DFT results

hcp cobalt [P6₃/mmc] by r2SCAN with spin–orbit coupling => magnetocrystalline anisotropy coefficient 0.58 MJ/m³, E_MAE 0.038 meV per magnetic atom, κ (magnetic hardness) 0.45, theoretical (BH)_max 693 kJ/m³, spin magnetization 1.90 T [lab value: magnetic anisotropy constant 0.412 MJ/m³ (hexagonal, 298 K), saturation magnetisation 1.759 T (300 K)]
orthorhombic Ga₂SiO₅ [Pnnm] by DFT-HSE06 => calculated band gap E_g 5.4 eV
orthorhombic IrPtNi₄Si₆ [Pmm2] by HSEsol => calculated band gap E_g 0.0 eV
Zr2Ti2Hg [Cmmm] by PET-OMat-S (machine-learned potential) => bulk modulus 90 GPa
C6H11N7O4 [P-1] by r2SCAN+rVV10 => stiffness matrix element C44 16.3 GPa, stiffness matrix element C55 3.7 GPa, stiffness matrix element C66 5.6 GPa, stiffness matrix element C14 -2.2 GPa, stiffness matrix element C15 0.1 GPa, stiffness matrix element C16 1.3 GPa
YSbSe3 [P21/m], interstitial Se by r2SCAN+rVV10 with HSE06 band edges (remark: further charges may be stable) => ε(0/2-) − E_v 0.75 eV, E_c − ε(0/2-) 0.58 eV
Co2O(PO4) [I41/amd], (103) surface, ending in O over Co and O by DFT-r2SCAN => work function Φ 6.2 eV
Rb3BiSb2O6 [P-3m1] by DFT-r2SCAN => formation energy from the elements -1.6 eV/atom
cubic Mn₉Co₁₆Si₇ [Fm3̄m] by DFT-r2SCAN => magnetization M 1.3 μB per atom
tetragonal Ag₅ScF₈ [I4̄] by r2SCAN shifted to the HSE06 gap => calculated offset of the absorption onset above the band gap 0.75 eV, direct absorption edge (α = 10 μm⁻¹) 4.96 eV, α_dir(589 nm) 0.00 per μm, photovoltaic efficiency limit of a 0.5 μm film from direct optical transitions 3.6 %
orthorhombic Ta₂Nb₃Ru [Cmmm] by DFT-r2SCAN => V/N 17 Å³ per atom
rhombohedral Ba₂Ag₂Au₁₅ [R3̄m] by DFT-r2SCAN => ρλ along the worst axis 28.1 ×10⁻¹⁶ Ω m²
hexagonal TmAgPb [P6̄2m] by DFT-r2SCAN => absorptive part of the interband relative permittivity at 3 eV 19, absorptive part of the interband relative permittivity at 5 eV 7.1
orthorhombic La₂CoPtGe₄ [Amm2] by DFT-r2SCAN => cobalt electric field gradient (V_zz) -1.59 ×10²¹ V/m², absolute value of the nuclear quadrupole coupling constant of cobalt 16.1 MHz, position of the highest-frequency peak in the cobalt NQR spectrum 3.44 MHz
tetragonal Ba₄Zn [I4/mmm] by AM05 => lowest optical phonon frequency at Γ (imaginary shown as negative) 34.69 cm-1
Ba2Pd6SnSb [C2/m] by DFT-r2SCAN (remark: metallic, and in good metals electrons carry most of the heat) => B/G ratio 2.53, v_l 3.60 km/s, transverse speed of sound 1.83 km/s, Debye velocity 2.05 km/s, Debye temperature (Θ_D) 212 K, theoretical minimum κ_L 0.49 W/m·K
tetragonal BaCuSeF [P4/nmm] by LAK => formation energy from the elements -2.3 eV/atom
monoclinic Sr₄GeBr₄ [C2/m] by r2SCAN+rVV10 => germanium electric field gradient (V_zz) 2.16 ×10²¹ V/m², electric field gradient asymmetry η at the germanium nucleus 0.77, absolute value of the nuclear quadrupole coupling constant of germanium 10.3 MHz, position of the highest-frequency peak in the germanium NQR spectrum 1.62 MHz
Ca2InBi6 [C2/m] by r2SCAN+rVV10 => reflectance at a wavelength of 450 nm 62 %, reflectance at a wavelength of 550 nm 65 %, reflectance at a wavelength of 633 nm 66 %, reflectance at a wavelength of 650 nm 66 %
orthorhombic Rh₃PdSn₂ [Pmc2₁] by DFT-r2SCAN => rhodium 4d occupation number per atom 8.5, centroid of the occupied Rh 4d PDOS (E_F = 0) -2.34 eV, palladium 4d occupation number per atom 9.3, centroid of the occupied Pd 4d PDOS (E_F = 0) -3.07 eV, tin 5s occupation number per atom 1.3, centroid of the occupied Sn 5s PDOS (E_F = 0) -8.41 eV
monoclinic Pd₅Se [C2/m] by DFT-r2SCAN (remark: has imaginary modes) => phonon ω_min (imaginary modes negative) -47 cm-1, maximum phonon wavenumber 212 cm-1
Sb₂S₃(100) on Ba₂PbO₄(110) by r2SCAN+rVV10 => interfacial work of separation 0.586 J/m2, shortest film–substrate distance 1.59 Å, interface dipole 0.383 eV
orthorhombic bismuth oxyfluoride [Pnma] by r2SCAN+rVV10 => maximum phonon wavenumber 562 cm-1, highest longitudinal-optic mode frequency at the Brillouin zone centre 562 cm-1, centroid of the phonon DOS 231 cm-1, first-moment Debye temperature 444 K, largest gap in the phonon spectrum 0 cm-1, vibrational zero-point energy 43.0 meV per atom
InSb(100) on HgCdTe₂(001) [zincblende (100)] by r2SCAN+rVV10 => interfacial work of separation 0.918 J/m2, shortest film–substrate distance 2.72 Å, interface dipole -0.201 eV
PdNi2AgCu2 [Cmmm] by DFT-r2SCAN => density 8.522 g/cm^3, average nearest-neighbor distance 2.456 Å, cell length a 5.175 Å, unit cell dimension b 8.788 Å, unit-cell edge length c 3.932 Å, avg. NN distance at the Cu site (8 neighbors) 2.548 Å
tetragonal ZrRuAg₂ [I4/mmm] by DFT (LDA) => V/N 16 Å³ per atom
Ca3Mg2In [P4/mmm] by DFT-r2SCAN => Ca–In nearest-neighbor distance 3.33 Å, Ca–Mg nearest-neighbor distance 3.42 Å
orthorhombic CrCoGe [Pnma] by DFT-r2SCAN => energy above hull (E_hull) 0.0 meV per atom, E_coh 4.16 eV/atom, density 7.79 g/cm^3
tetragonal CrRh₂S₄ [P4₁22] by DFT-r2SCAN => Cr 3d partial density of states at the Fermi level per eV per Cr atom 0.35, Rh 4d partial density of states at the Fermi level per eV per Rh atom 0.77, S 3p partial density of states at the Fermi level per eV per S atom 0.28
tetragonal Ti₂PdCu₂ [P4/nmm] by DFT-r2SCAN => ρλ along the worst axis 143 ×10⁻¹⁶ Ω m²
monoclinic Ba₂LaOsO₆ [C2/m] by r2SCAN shifted to the HSE06 gap => calculated offset of the absorption onset above the band gap 0.71 eV, direct absorption edge (α = 10 μm⁻¹) 2.93 eV, α_dir(589 nm) 0.00 per μm, photovoltaic efficiency limit of a 0.5 μm film from direct optical transitions 5.2 %
monoclinic K₂PtI₄Cl₂ [C2/m] by DFT-HSE06 => calculated band gap E_g 1.3 eV